Simulation summary

We ran RPBE on MgPbSe$_{2}$ (R3m) and found that its conventional cell volume (hexagonal axes, Z = 3) is 422.7 Å³.
We ran MACE-MPA-0 (machine-learned potential) on Ba$_{2}$GeO$_{2}$S$_{2}$ (P2$_{1}$/m) and found that its conventional cell volume (14 atoms) is 328.4 Å³.
We ran PET-MAD-S 1.6 (machine-learned potential) on ZrGe (Cmcm) and found that its conventional cell volume (8 atoms) is 151.6 Å³.
When MnFe$_{2}$Ni (Pmmm) is calculated with vdW-DF-cx, the conventional cell volume is 44.89 Å³ and the number of atoms in the cell is 4.
When LaBi2O4Cl (P4/mmm) is calculated with CHGNet 0.3.0 (machine-learned potential), the conventional cell volume is 147.1 Å³ and the number of formula units Z is 1.
We ran r2SCAN+rVV10 on Cr$_{2}$S$_{2}$IBr (Pmm2) and found that its conventional cell volume is 143.5 Å³ and its number of atoms in the cell is 6.
We ran r2SCAN+rVV10 on MgGeZn$_{2}$S$_{4}$ (Pmm2) and found that its conventional cell volume is 194.8 Å³, its number of atoms in the cell is 8 and its volume per atom is 24.35 Å³.
When Sc$_{2}$TaV$_{5}$Ru$_{8}$ (I4/mmm) is calculated with DFT (PBEsol), the conventional cell volume (Z = 2) is 448.6 Å³.
When Au3PSe4 (Pmn21) is calculated with DFT (r2SCAN), the conventional cell volume (Z = 2) is 395.4 Å³.
When K2NiF4-type Ca2SiO4 (I4/mmm) is calculated with r2SCAN+D3(BJ), the conventional cell volume (14 atoms) is 146.3 Å³ and the volume per atom is 10.45 Å³.
When GaAlP2 (P2/m) is calculated with DFT (PBEsol), the conventional cell volume is 164.9 Å³ and the number of formula units Z is 2.
When Y$_{3}$Cr$_{6}$Co$_{7}$C$_{2}$ (P6/mmm) is calculated with DFT (PBE), the conventional cell volume is 235.8 Å³ and the number of atoms in the cell is 18.
We ran DFT (r2SCAN) on YScZnIn (F$\bar{4}$3m) and found that its conventional cell volume (Z = 4) is 361.5 Å³.
We ran DFT (r2SCAN) on Na$_{2}$UW$_{2}$O$_{10}$ (P$\bar{1}$) and found that its conventional cell volume is 408.3 Å³ and its number of atoms in the cell is 30.
When L11 PtCu (R-3m) is calculated with DFT (r2SCAN), the conventional cell volume (hexagonal axes, Z = 3) is 81.86 Å³.
When BSb (F$\bar{4}$3m) is calculated with PET-OMAD-S (machine-learned potential), the conventional cell volume (Z = 4) is 142.5 Å³ and the volume per atom is 17.81 Å³.
When NaPd2S3 (P-3m1) is calculated with r2SCAN+rVV10, the conventional cell volume is 237.5 Å³, the number of atoms in the cell is 12 and the volume per atom is 19.79 Å³.
We ran PET-OMat-S (machine-learned potential) on CuZnGaS$_{3}$ (Cm) and found that its conventional cell volume (24 atoms) is 468.2 Å³.
We ran PET-OMat-S (machine-learned potential) on FeCo7 (P-6m2) and found that its conventional cell volume is 86.27 Å³ and its number of atoms in the cell is 8.
When PtAuPb2 (P-3m1) is calculated with rMS-RPBEl, the conventional cell volume (4 atoms) is 95.12 Å³ and the volume per atom is 23.78 Å³.
When InVO$_{4}$ (Pca2$_{1}$) is calculated with r2SCANh, the conventional cell volume is 255.4 Å³ and the number of formula units Z is 4.
We ran DFT (r2SCAN) on TiP (P6$_{3}$/mmc) and found that its conventional cell volume is 63.36 Å³ and its number of formula units Z is 2.
When Fe$_{2}$PtCo (Pmm2) is calculated with EAM (force field), the conventional cell volume is 142.6 Å³, the number of atoms in the cell is 12 and the volume per atom is 11.88 Å³.
We ran PET-OMat-S (machine-learned potential) on Rh$_{7}$In (Fm$\bar{3}$m) and found that its conventional cell volume is 470.4 Å³ and its number of atoms in the cell is 32.